Computed values

LiSbO2 (space group P21/c) was studied in GGA-PBE, where its conventional cell volume (16 atoms) equals 252.6 Å³.

alpha-sodium azide was studied in r²SCAN, where its cell volume equals 111.9 Å³, its number of formula units Z equals 2 and its volume per atom equals 13.99 Å³.

Within GGA-PBEsol, MgYZn2Al (space group I-4m2) is found to have a cell volume V (10 atoms) of 191.0 Å³.

Al2In2PAsSb2 (space group Fmm2) was studied in HISS, where its volume of the conventional unit cell equals 879.4 Å³ and its number of atoms in the cell equals 32.